DFT results

Formula	Symmetry	Case	Method	Largest screened d-shell local moment in the paramagnetic phase [Bohr magnetons]	Maximum instantaneous local moment of a d shell [Bohr magnetons]	Quasiparticle mass renormalization
cubic Laves phase YCo2	Fd-3m, cubic	+1.6% equibiaxial strain in (111), other strain components zero	PBEsol+DMFT	0.397	1.501	1.683